YCo3 in R-3m was studied in PBEsol, where its magnetic moment equals 3.28 μB per formula unit.
CuCoPtNi in Pmmm was studied in r2SCAN (remark: another spin order may be lower), where its net moment per formula unit equals 3.10 μB.
Within r2SCAN, Ag2BeSnS4 in I-4 is found to have a total magnetic moment per formula unit of 0.00 μB.
SmRuGe in P4/nmm was studied in r2SCAN (remark: 4f moments left out), where its net magnetic moment per f.u. equals 0.00 μB.
Within r2SCAN+rVV10, Ta2VBi in P4/mmm is found to have a total magnetic moment of 0.00 μB per formula unit.
Within r2SCAN, MoPt3 in Pm-3m is found to have a net moment per formula unit of 2.11 μB.
Within r2SCAN+U, TlMnZrF7 in Cmcm (remark: the magnetic order is undecided) is found to have a magnetic moment per formula unit of 5.0 μB.
PdGaAl in F-43m was studied in r2SCAN, where its net magnetic moment equals 0.00 μB/formula unit.
inverse Heusler Mn2RuSi in F-43m was studied in r2SCAN, where its net moment equals 2.0 μB/formula unit.
MoHg7P12N in P6_3 was studied in r2SCAN+rVV10 (remark: the magnetic order is undecided), where its total magnetic moment equals 0.00 μB per formula unit.
Within r2SCAN+rVV10, CaSiS3 in Cmce is found to have a net magnetic moment per f.u. of 0.00 μB.
Within PBE, Cu2WTe4 in I-42m is found to have a net magnetic moment per f.u. of 0.00 μB.
Cu3PdO4 in P2/c was studied in r2SCAN, where its magnetic moment equals 0.00 μB/formula unit.
Co5Pt11Sn2 in Cmmm was studied in PBE, where its magnetic moment equals 4.71 μB/formula unit.
Within PBE, Li3UN3 in Pm-3m is found to have a total spin moment of 0.00 μB/formula unit.
Cu2FeOCl2 in Cmc2_1 was studied in r2SCAN+U, where its magnetic moment per formula unit equals 0.00 μB.
Within PBE, Li2CaGe2 in I4/mmm is found to have a magnetic moment of 0.00 μB per formula unit.
FeZr6Br12 in R-3 was studied in r2SCAN+rVV10 (remark: the magnetic order is undecided), where its total spin moment per formula unit equals 2.00 μB.
Within r2SCAN+rVV10, In2SeS2 in P-3m1 is found to have a net magnetic moment of 0.00 μB per formula unit.
K2ThS3 in C2/m was studied in r2SCAN, where its magnetic moment per formula unit equals 0.00 μB.
L10 MnRh was studied in r2SCAN (remark: other calculations of this phase find no net moment), where its M_tot equals 4.18 μB per formula unit.
Sr2CoN2O8 in C2/m was studied in HLE16 (remark: another spin order may be lower), where its net magnetic moment equals 3.00 μB per formula unit.
Ba6Zn5Ga5Si2 in P-6m2 was studied in r2SCAN, where its magnetic moment equals 0.51 μB per formula unit.
Li2ZnAl in F-43m was studied in r2SCAN+rVV10, where its total spin moment equals 0.00 μB/formula unit.
PdSbSe in P2_13 was studied in optB86b-vdW, where its magnetic moment per formula unit equals 0.00 μB.
Within WC, ZrMnPt2 in P4/mmm (remark: another spin order may be lower) is found to have a net magnetic moment per f.u. of 2.84 μB.
TcMn2C in Pnma was studied in PBEsol, where its magnetic moment equals 0.00 μB per formula unit.
Ba24Ge7O36(CO4) in I-4m2 was studied in r2SCANh, where its magnetic moment equals 0.00 μB per formula unit.
Ti3Ru2Os3Be2 in R-3m was studied in r2SCAN, where its total spin moment per formula unit equals 0.00 μB.
Li2Ti3O7 in P21/m was studied in r2SCAN, where its magnetic moment equals 0.00 μB/formula unit.
Within r2SCAN, Bi4TeS2 in R3m is found to have a total magnetic moment of 0.00 μB per formula unit.
LaBi2ScO6 in I4mm was studied in r2SCAN+rVV10, where its net moment per formula unit equals 0.00 μB.